Nd3Y2Ge3 in P63/mcm, (10-10) surface by r²SCAN -> specific surface energy 1.07 J m-2
Ag4Se5S (001) surface in Pmmn by r²SCAN -> specific surface energy 0.23 J m-2
Cs2PbS3 (11-1) surface in C2/m by r²SCAN -> specific surface energy 0.14 J m-2
CaBi3O6 (10-11) surface in R-3 by r²SCAN (remark: perhaps lowered by a distortion) -> specific surface energy 0.29 J m-2